crystal	symmetry	case	method	remark	result
wurtzite aluminium nitride	P6_3mc, no. 186	Ge–N defect pair (Ge_Al–N_i)	HSE	the host may rearrange around Ge_Al–N_i(-4); Ge_Al–N_i(-4) may not be converged	metastable (3-/4-) charge transition level above the VBM 4.95 eV; metastable (3-/4-) charge transition level below the CBM 0.65 eV
lanthanum scandium oxide	R-3c, no. 167	-	r²SCAN	-	occupation n_5d per La atom 1.2; centroid of the occupied La 5d PDOS (E_VBM = 0) -2.23 eV; occupation n_4f per La atom 0.2; centroid of the occupied La 4f PDOS (E_VBM = 0) -1.40 eV; occupation n_3d per Sc atom 1.2; centroid of the occupied Sc 3d PDOS (E_VBM = 0) -2.31 eV
silver(I) triflate(10-11) surface	R-3, no. 148	F termination above AgO	r2SCAN+rVV10	-	calculated surface band gap 3.22 eV
NbNiRuZn	F-43m, no. 216	-	r²SCAN	-	occupation n_3d per Zn atom 9.9; centroid of the occupied Zn 3d PDOS (E_F = 0) -7.37 eV
Ca8Pd3Pt2	Cmmm, no. 65	-	r²SCAN	-	bare Drude plasma energy 2.53 eV; smallest eigenvalue of the unscreened plasma frequency tensor 2.30 eV; ħω of the lowest plasmon 9.56 eV; negative of the ratio of the real to the imaginary part of the permittivity at 633 nm 0.70; opaque-surface solar absorptance α_sol 40 %; light transmittance τ_v of a 10 nm layer 38 %
Cd2SbP2I	C2/c	-	r2SCAN+rVV10 shifted to the HSE06 gap	-	calculated energy difference ΔE (absorption onset minus band gap) 0.36 eV; absorption threshold for vertical transitions at α = 10 μm⁻¹ 2.50 eV; coefficient of direct absorption for 589 nm light 0.00 per μm; η_max of an ideal 0.5 μm thick solar cell (direct transitions only) 12.8 %
Sc3RhC4	C2/m, no. 12	-	r²SCAN	-	color coordinate L* 73; CIELAB a* (+ red, − green) -1; colour coordinate b* 5; CIELAB chroma 5
RhGeTe	Pbca	-	r²SCAN	-	zz component of the Rh electric-field-gradient tensor in its principal axis system 2.59 ×10²¹ V/m²; Rh-site field-gradient asymmetry parameter 0.77; zz component of the Ge electric-field-gradient tensor in its principal axis system -19.7 ×10²¹ V/m²; Ge-site field-gradient asymmetry parameter 0.13; Ge quadrupolar coupling magnitude 93.2 MHz; highest zero-field quadrupole resonance frequency of the Ge nuclei 15.5 MHz